Computed values

formula & symmetry & method & result \\
\hline
ordered GaSb0.5As0.5 & Cm, no. 8 & PBEsol & cell volume V 204.7 Å³; number of atoms in the cell 8; volume per atom 25.59 Å³ \\
KAlHf2O6 & Amm2, no. 38 & PET-OMat-S (machine-learned potential) & unit-cell volume (20 atoms) 284.3 Å³ \\